orthorhombic ordered PbS0.25Se0.25Te0.5 [Fmmm]; DFT (PBEsol); cell volume: 1933 Å³; number of atoms in the cell: 64; volume per atom: 30.21 Å³